Calculated properties

* ZnRhF6 in R-3: SevenNet-0 (machine-learned potential) volume of the conventional unit cell (hexagonal axes, Z = 3) 320.9 Å³, volume per atom 13.37 Å³
* Li2IBr in R3: GGA-PBE volume of the conventional unit cell (hexagonal axes, 36 atoms) 1426 Å³
* U5N4S in R-3m: r²SCAN volume of the conventional unit cell (hexagonal axes, Z = 3) 477.0 Å³
* Ni9GaGe2 (nickel gallium germanide) in P4/mmm: r²SCAN volume of the conventional unit cell (Z = 1) 132.5 Å³
* BaSr2O3 in P-3m1: r²SCAN-L volume of the conventional unit cell (6 atoms) 110.8 Å³, volume per atom 18.46 Å³
* VOCl2Br in C2/m: HSE06+D3(BJ) volume of the conventional unit cell (Z = 4) 415.7 Å³, volume per atom 20.78 Å³
* GaAl4PSb4 in R3m: MACE-MPA-0 (machine-learned potential) volume of the conventional unit cell (hexagonal axes) 833.7 Å³, number of formula units Z 3
* Ca2Ni3CuGe2 (calcium nickel copper germanide) in P3m1: GGA-PBEsol volume of the conventional unit cell (Z = 1) 138.8 Å³, volume per atom 17.35 Å³
* Y15NiGe16O56 in Cm: r²SCAN volume of the conventional unit cell (176 atoms) 1938 Å³
* HfNi6Ge in P-6m2: HSE12 volume of the conventional unit cell (8 atoms) 94.06 Å³, volume per atom 11.76 Å³
* Cd3PI3 in Pm: r²SCAN volume of the conventional unit cell 256.7 Å³, number of atoms in the cell 7, volume per atom 36.67 Å³
* ordered TaWS3.5Se0.5 in Cm: rVV10 volume of the conventional unit cell (24 atoms) 470.0 Å³